Computed values

formula & space group & case & method & remark & result \\
\hline
La$_{3}$NpO$_{8}$ & #63 & - & HSE06 hybrid DFT & - & computed least direct gap 2.81 eV; computed band gap with spin-orbit coupling 2.60 eV; computed least direct gap with spin-orbit coupling 2.60 eV \\
Th$_{2}$N$_{2}$Te & #139 & - & r2SCAN+rVV10 & - & bulk modulus 87 GPa \\
La$_{3}$Ni$_{3}$Ge$_{2}$ & #63 & - & r2SCAN meta-GGA & - & electrons per atom (filled shells, La 5d) 2.2; band centre from the Fermi level (filled shells, La 5d) -2.11 eV; electrons per atom (filled shells, La 4f) 0.2; band centre from the Fermi level (filled shells, La 4f) -1.44 eV; electrons per atom (filled shells, Ni 3d) 8.9; band centre from the Fermi level (filled shells, Ni 3d) -1.68 eV \\
Mg$_{2}$AlSi$_{2}$ & #2 & - & r2SCAN meta-GGA & - & plasma frequency 4.81 eV; rms Fermi velocity 7.76 ×10⁵ m/s; resistivity times mean free path 17.9 ×10⁻¹⁶ Ω m²; lowest plasma frequency 3.71 eV; highest plasma frequency 5.97 eV; resistivity times mean free path along best axis 13.5 ×10⁻¹⁶ Ω m² \\
BaCuF6 & R-3m & - & r2SCAN meta-GGA & - & energy of formation -2.46 eV/atom \\
HfTaTe$_{4}$ & #12 & - & r2SCAN+rVV10 & - & shear modulus 22.8 GPa; Young's modulus 54.9 GPa; Poisson ratio 0.21; density 8.35 g/cm³; hydrostatic bulk modulus 28.2 GPa; universal anisotropy index 1.5 \\
Ag$_{2}$RhCO$_{2}$F$_{6}$(001) & #2 & - & r2SCAN meta-GGA & - & surface ionization energy 7.15 eV \\
Ho2In & P63/mmc & - & r2SCAN meta-GGA & - & shear modulus 32 GPa; Young's modulus 81 GPa \\
InTe & #225 & +2.4% strain applied along the [111] axis & r2SCAN meta-GGA & - & density of states within about 0.2 eV of the Fermi level 0.484 states/eV per atom; mean Fermi velocity 9.353 10⁵ m/s; energy relative to the unstrained cell 2.306 meV/atom; uniaxial stress, positive in tension 1.042 GPa \\
amorphous La2O3 & - & electrons trapped by the film itself, mean over sites & HSE06 hybrid DFT & this method missed its lab check; a learned potential made the glass & vertical level above valence band (charge -1 to 0) 3.08 eV; vertical level below conduction band (charge -1 to 0) 1.68 eV; vertical level above valence band (charge -2 to -1) 3.86 eV; vertical level below conduction band (charge -2 to -1) 0.90 eV \\
KLiPuO$_{3}$ & #11 & - & r2SCAN shifted to the HSE06 gap & - & refractive index at 589 nm (at 34° from c) 1.72; refractive index at 589 nm (at 49° from a) 2.01; refractive index at 589 nm (along b) 2.06 \\
CaCuGa & #62 & - & r2SCAN meta-GGA & - & field gradient Vzz (Ca) 1.18 ×10²¹ V/m²; field gradient's asymmetry (Ca) 0.34; quadrupole coupling size (Ca) 1.16 MHz; highest NQR line (Ca) 0.246 MHz; field gradient Vzz (Cu) 2.88 ×10²¹ V/m²; field gradient's asymmetry (Cu) 0.47 \\
SrNi$_{2}$Ir & #59 & - & r2SCAN meta-GGA & - & interband ε2 (3 eV) 11; interband ε2 (5 eV) 4.9 \\
MnCoNi14 & Amm2 & -3.6% uniaxial strain along [010] & r2SCAN meta-GGA & - & computed band gap 0.00 eV \\
Sb$_{2}$F$_{7}$ & #11 & negative charge carriers (e⁻) & r2SCAN + SOC & - & Seebeck coefficient at 300 K (doping 1e+18 per cm³) -649 μV/K; Seebeck coefficient at 300 K (doping 1e+19 per cm³) -451 μV/K; Seebeck coefficient at 300 K (doping 1e+20 per cm³) -260 μV/K; Seebeck coefficient at 300 K (doping 1e+21 per cm³) -93 μV/K \\
SbNO & #9 & - & r2SCAN meta-GGA & - & lattice constant b 7.840 Å; lattice constant c 5.292 Å; density 4.150 g/cm³; mean distance to the nearest neighbour 1.931 Å; mean distance from Sb to its 4 nearest neighbours 1.934 Å \\
trigonal RuK2F6 & P-3m1, trigonal & - & DFT (PBEsol) & - & density of states within about 0.2 eV of the Fermi level 0.820 states/eV per atom; spin polarisation near the Fermi level -100 %; largest spin moment on one atom 1.506 μB \\
LiSn2Cl5 & P1 & +3% biaxial strain in the (001) plane, other dimensions held & HSE12 & - & computed smallest direct gap 3.830 eV \\
NaLi$_{2}$Sb & #225 & - & r2SCAN meta-GGA & - & energy of formation -0.70 eV/atom \\
SnPtS$_{4}$ & #164 & - & AK13 & - & hole mass (harmonic mean over directions) 1.163 m_e \\
Ta$_{5}$Fe & #123 & -1.2% (100) biaxial strain & r2SCAN+rVV10 & - & net moment 0.10 μB/atom \\
Ni(NH$_{3}$)$_{4}$(SCN)$_{2}$ & #12 & - & r2SCAN+rVV10 shifted to the HSE06 gap & - & refractive index at long wavelengths 1.71; electronic permittivity 2.94; refractive index at 589 nm 1.74; birefringence at long wavelengths 0.377; birefringence at 589 nm 0.408; Abbe number 35 \\
Sc$_{6}$SiTe$_{5}$ & #12 & - & DFT (PBEsol) & - & lowest optical phonon at the zone centre (negative if imaginary) 59.41 cm⁻¹ \\
Ba$_{2}$CaWO$_{6}$ & #87 & antisite Ba on the Ca sublattice (Ba$_{Ca}$) & HSE06 hybrid DFT & - & transition level above valence band (+2/0) 1.19 eV; transition level below conduction band (+2/0) 3.14 eV \\